Tl$_6$Se$_2$S [#12]
functional: r2SCAN+rVV10
d$_{NN}$(Tl–S): 2.85 angstrom
d$_{NN}$(Tl–Se): 2.99 angstrom

Sr$_2$LaTaO$_6$ [#12]
functional: r2SCAN shifted to the HSE06 gap
zero-frequency electronic refractive index: 1.97
optical dielectric constant: 3.88
optical constant n at 589 nm: 2.01
long-wavelength Δn: 0.025
birefringence (λ = 589 nm): 0.027
Abbe number (ν$_d$): 36

CsNa$_2$CuO$_2$ [#139]
functional: DFT (r2SCAN)
d$_{NN}$(Cu–O): 1.80 angstrom
d$_{NN}$(Na–O): 2.41 angstrom
d$_{NN}$(Cs–O): 3.19 angstrom

Y3NbPd12 [P4/mmm]
functional: DFT (r2SCAN)
volume-specific absorption cross-section σ$_{abs}$/V of a small sphere in H₂O (400–700 nm): 8.8 μm²/μm³
volume-specific absorption cross-section σ$_{abs}$/V of a small sphere in H₂O (700–1350 nm): 3.1 μm²/μm³